Simulation summary

crystal; space group; theory; result
Ir₄Ca₂GeSi₃; P4̄m2; r²SCAN; "nearest neighbours (Ir–Si) 2.41 Å; nearest neighbours (Ir–Ge) 2.45 Å; nearest neighbours (Ca–Ir) 3.15 Å"
ScMoN3; Cmcm; PBEsol; bulk modulus 168 GPa
Zn₂Ni₃Pt₃; Pmmm; PBEsol; lowest optical phonon at the zone centre (negative if imaginary) 82.76 cm⁻¹
Pb(SeH)I; P63mc; r2SCAN+rVV10 shifted to the HSE06 gap; "theoretical onset above band gap 0.79 eV; onset of direct absorption at 10 per μm 3.40 eV; direct absorption at 589 nm 0.00 per μm; efficiency of an ideal solar cell 0.5 μm thick by direct absorption 2.1 %"
Ti₄ZrN; C2/c; r²SCAN; "nearest neighbours (Ti–N) 2.06 Å; nearest neighbours (Zr–Ti) 2.95 Å"
Na3Al3Te2O12; Ia-3d; r²SCAN; volume 11.3 Å³ per atom
Zr₄O₅N₂; Aea2; HSE06; theoretical least direct gap 3.95 eV
Co₆Nb₅Ta₂; R3̄m; r²SCAN; hydrostatic bulk modulus 159 GPa